{"compound": "HgPb3F8 (mercury lead fluoride)", "space_group": "Pm-3m, No. 221", "method": "PET-OMAD-S (machine-learned potential)", "transverse speed of sound in a polycrystal [km/s]": 1.430, "elastic Debye temperature [K]": 190.3}
{"compound": "CeU2O7", "space_group": "Imm2", "method": "r2SCAN+U", "density [g/cm³]": 10.02, "energy above competing phases [meV/atom]": 213}
{"compound": "SrIn2O4 (strontium indium oxide)", "space_group": "Fd-3m, No. 227", "method": "r2SCAN+rVV10", "density [g/cm³]": 6.02, "energy above competing phases [meV/atom]": 81, "cohesive energy [eV/atom]": 4.89}
{"compound": "Na2C2O4(CO3)", "space_group": "P-1, No. 2", "method": "r2SCAN", "density [g/cm³]": 1.93, "cohesive energy [eV/atom]": 5.33}
{"compound": "Na2Pb2O3", "space_group": "C2/m", "method": "r2SCAN", "magnetic moment [μB per atom]": 0.00}
{"compound": "TaRh2B2 (tantalum rhodium boride)", "space_group": "P31, No. 144", "method": "PBE", "density [g/cm³]": 11.01, "energy above competing phases [meV/atom]": 227, "cohesive energy [eV/atom]": 6.76, "states at Fermi level [per eV per atom]": 0.45}
{"compound": "Li2ZrSb2 (lithium zirconium antimonide)", "space_group": "P-3m1, No. 164", "method": "r2SCAN", "theoretical band gap [eV]": 0.00}
{"compound": "intermetallic LuYRh2", "space_group": "Fm-3m, No. 225", "method": "anisotropic Eliashberg theory in PBEsol", "superconducting temperature by anisotropic Eliashberg theory [K]": 0.0}